DFT results

compound & symmetry & system & functional & remark & result \\
\hline
Si2N2O & - & Co migration by the interstitial mechanism, orthorhombic, charge 0, unpaired electrons: 1 & RPA+ on r²SCAN's orbitals & this method missed its lab check & migration barrier (along [0 0 1]) 0.55 eV \\
MnB & I41/amd & - & DFT (r2SCAN) & - & strain at the best match to InP(001) that keeps its symmetry 0.3 %; smallest cell that fits InP(001) within 2% 17 Å²; strain at the best simple match to InP(001) that keeps its symmetry 0.3 %; strain at the best simple match to InP(001) 0.3 % \\
WSTe/WSeS van der Waals heterostructure & - & - & r²SCAN+rVV10 with HSE06 band edges & this method failed a lab check: barrier for holes & hole barrier from the lower sheet into the upper -1.220 eV \\
Ba3Sr3As4P2 & P-62m, #189 & - & r²SCAN + SOC & The undoped crystal's own electrons and holes change the coefficient by 10 μV/K or more up to 10¹⁸ per cm³ at 600 K and up to 10¹⁹ at 900 K, and the second set's often at heavier doping and lower temperature too. Those values, of which some even have their sign reversed, hang on the gap, and on giving electrons and holes the same relaxation time. r2SCAN usually makes a gap too narrow. HSE06 gives these bands a gap of 0.87 eV & undoped conductivity over relaxation time (300 K) 3.8e-05 ×10¹⁸ per Ω m s; undoped conductivity over relaxation time (600 K) 0.024 ×10¹⁸ per Ω m s; undoped conductivity over relaxation time (900 K) 0.28 ×10¹⁸ per Ω m s \\
Sc3AgAl3Si2 & P-62m, #189 & - & DFT (r2SCAN) & - & bulk modulus 103 GPa \\
Sc4RuPt3(100) surface & P4/mmm, #123 & terminated by half a layer of Sc over RuPt3 & DFT (r2SCAN) & - & work function 3.22 eV \\
KHgRhCl6 & P-31c, #163 & - & r²SCAN+rVV10 & has imaginary modes & most imaginary phonon frequency -11 cm-1; highest phonon frequency 334 cm-1; highest longitudinal phonon frequency at gamma 334 cm-1 \\
Pb3TiO5 & P21, #4 & 300 K & DFT (r2SCAN) & - & lattice thermal conductivity 1.1 W/(m K); isotopically pure lattice thermal conductivity 1.1 W/(m K); lattice thermal conductivity in 100 nm grains 0.91 W/(m K); lattice thermal diffusivity 0.56 mm²/s; isochoric heat capacity 1.92 MJ/(m³ K); heat capacity weighted anharmonic linewidth percent of frequency 5.8 \\